C₆H₁₀Cl₂N₂ (P-1, #2)
functional: r2SCAN+rVV10
occupation n_3p per Cl atom: 5.7
barycentre of the filled part of the Cl 3p band referenced to the valence band edge E_v: -0.47 eV

As₄CdSi₂Zn (I-4, #82)
functional: r2SCAN meta-GGA
remark: signs depend on the cell's orientation
frequency-doubling coefficient d14: 115 pm/V
frequency-doubling coefficient d31: -2.84 pm/V

B₂BiO₆Sc (R-3, #148), electrons
functional: HSE06 with spin–orbit coupling
thermopower S with 1e+18 carriers/cm³ at room temperature: -653 μV/K
thermopower S with 1e+19 carriers/cm³ at room temperature: -455 μV/K
thermopower S with 1e+20 carriers/cm³ at room temperature: -262 μV/K
thermopower S with 1e+21 carriers/cm³ at room temperature: -102 μV/K

Ga2Al4Sb3As3 (C2)
functional: r2SCAN+rVV10
ΔE_f: -0.37 eV atom⁻¹

Al₃IrSr₂ (P6₃/mmc, #194)
functional: r2SCAN meta-GGA
Sr 4d partial density of states at the Fermi level per eV per Sr atom: 0.41
Ir 5d partial density of states at the Fermi level per eV per Ir atom: 0.49
Al 3p partial density of states at the Fermi level per eV per Al atom: 0.48

GaPdSr (P-6m2, #187)
functional: SevenNet-l3i5 (machine-learned potential)
lowest zone-centre optic mode frequency (negative when imaginary): 84.76 cm⁻¹

Y2Ti2Co15 (R-3m)
functional: r2SCAN meta-GGA
Y 4d partial density of states at the Fermi level per eV per Y atom: 0.43
Ti 3d partial density of states at the Fermi level per eV per Ti atom: 0.72
Co 3d partial density of states at the Fermi level per eV per Co atom: 0.53

In₄MgN₄O (Imm2, #44)
functional: HSE06 hybrid DFT
theoretical bandgap: 0.75 eV

Ga₃Mg₃Ni₂Pd (P-6, #174), under uniaxial strain of +2% in the [11-20] direction
functional: optPBE-vdW
remark: doubtful
strain energy per atom: 1.042 meV/atom

SnS₂/phosphorene heterobilayer
functional: HSE06 with r2SCAN's spin-orbit shift
remark: unreliable, as it has next to no gap
theoretical band gap E_g of the bottom layer: 1.55 eV
theoretical band gap E_g of the top layer: 2.46 eV

Br₆CsSbSr (P312, #149)
functional: r2SCAN with spin–orbit coupling
energy separation of the spin-split valence bands: 51 meV
CB spin splitting: 320 meV

In2Se3-tet/MoSi₂N₄ heterobilayer
functional: r2SCAN+rVV10 with HSE06 band edges
remark: this method failed a lab check: barrier for holes
valence band offset E_v(bottom layer) − E_v(top layer): -0.502 eV

PdTh₂ (I4/mcm, #140)
functional: r2SCAN meta-GGA
modulus of the palladium nuclear quadrupole coupling e²Qq/h: 85.7 MHz
highest zero-field quadrupole resonance frequency of the Pd nuclei: 25.7 MHz

OsW (P-6m2, #187)
functional: r2SCAN meta-GGA
ΔE_f: 0.14 eV atom⁻¹

lakargiite (calcium zirconate), uniaxial [010] strain of +1.6%, laterally clamped
functional: HSE06 hybrid DFT
absorption edge at α = 10 μm⁻¹: 5.873 eV
reflectance at 589 nm: 11.27 %
real part of the complex refractive index at 589 nm: 2.011
extinction coefficient at 589 nm: 0.000
real part of the complex refractive index at 193 nm: 2.814
extinction coefficient at 193 nm: 0.490
experiment: unstrained CaZrO3 (orthorhombic perovskite, Pnma): refractive index 2.05 (at 589 nm, least principal value)

distorted antiperovskite AsCa₃N (121), outermost layer 4 Ca, subsurface Ca, from the bulk band edges
functional: r2SCAN meta-GGA
surface electron affinity: 0.59 eV

Pd₂Zn (I4/mmm, #139)
functional: r2SCAN meta-GGA
resistivity–mean free path product along the worst axis: 10.3 ×10⁻¹⁶ Ω m²

NaFeAs (P4/nmm)
functional: r2SCAN meta-GGA
crystallographic density D_x: 4.51 g/cc
energy above the convex hull of competing phases: -61 meV/atom
cohesive energy per atom: 3.28 eV atom⁻¹

Cd₃Te₅Zn₂ (R3m, #160), uniaxial [11-20] strain of +3%, laterally clamped
functional: HSE06 hybrid DFT
remark: without LO-TO splitting
maximum zone-center phonon frequency (no LO-TO splitting): 180 cm⁻¹

FeHf₃ (Immm, #71)
functional: r2SCAN meta-GGA
magnitude of the Fe spin magnetic moment with spin-orbit coupling: 1.32 μB

Ba₂NaO₆Pt (P4/mmm, #123)
functional: r2SCAN meta-GGA
near-Fermi-level density of states (DOS, window half-width ≈ 0.2 eV): 1.189 states/eV per atom

As₂Gd₂OZn (0001) (R-3m, #166)
functional: r2SCAN meta-GGA
surface ionization energy: 4.23 eV

MgV3O4F4 (Pm)
functional: r2SCAN with spin–orbit coupling
spin-only saturation magnetization μ₀M_s: 0.42 T

Mo3Ge on Si(111)
functional: r2SCAN meta-GGA
γ_int: 0.82 J m-2

C₂₄H₂₂Cl₂CoN₆O₂ (P-1, #2)
functional: r2SCAN+rVV10
principal component of the electric field gradient at the cobalt site: -11.2 ×10²¹ V/m²
η of the EFG at Co: 0.83
modulus of the cobalt nuclear quadrupole coupling e²Qq/h: 114 MHz
highest zero-field quadrupole resonance frequency of the Co nuclei: 22.6 MHz
principal component of the electric field gradient at the oxygen site: -14.9 ×10²¹ V/m²
η of the EFG at O: 0.24

UTe2Br2 (C2/m)
functional: r2SCAN+rVV10
m_e*: 0.85 m₀

Rb2Li2ZrSe4 (C222)
functional: GGA-PBEsol
remark: without LO-TO splitting
maximum zone-center phonon frequency (no LO-TO splitting): 424 cm⁻¹

Ca₃MgSe₄ (P4/mmm, #123)
functional: HSE06 hybrid DFT
theoretical minimum direct band gap: 2.95 eV
theoretical band gap including spin-orbit coupling: 2.80 eV
theoretical SOC-corrected minimum direct gap: 2.80 eV

CoPt₂W (I4/mmm, #139), Hf on the W site, substitution level 1/9
functional: r2SCAN meta-GGA
near-Fermi-level density of states (DOS, window half-width ≈ 0.4 eV): 0.863 states/eV per atom
spin polarisation of the electronic states near the Fermi level: -36.80 %
net μ_spin per cell: 13.68 μB
highest spin moment of any atom: 1.756 μB

CoU₂F₁₀·8H₂O (P2₁/c, #14)
functional: HSE06 hybrid DFT
theoretical minimum direct band gap: 3.52 eV

GaLa₂N₃ (C2/c, #15), vacant N site, Wyck. 4e, frac. coords [0, 0.6, 0.25]
functional: r2SCAN with HSE06 band edges
remark: further charges may be stable
(3+/+) charge transition level above the VBM: 0.89 eV
(3+/+) charge transition level below the CBM: 1.74 eV
(+/0) charge transition level above the VBM: 2.29 eV
(+/0) charge transition level below the CBM: 0.33 eV

Hf4Al3 (P6/mmm)
functional: r2SCAN meta-GGA
reflectance at 450 nm: 57 %
reflectance at 550 nm: 61 %
reflectance at 633 nm: 63 %
reflectance at 650 nm: 63 %